- hexagonal B4OsRe (No. 187): r²SCAN, with independent particles extinction coefficient k of the film at 193 nm 2.27, n_film(193 nm) 2.33, film thickness required to reach an optical density of 3 at 193 nm 46 nm
- SrTa2N4 (P21/c): r²SCAN with the gap of HSE06, with independent particles extinction coefficient k of the film at 193 nm 1.22, n_film(193 nm) 2.21